First-principles data

With PBEsol+DMFT, we obtain for GeV$_{2}$C$_{2}$Sn (P3m1) an electronic specific-heat coefficient γ of 43.722 mJ/(mol K²).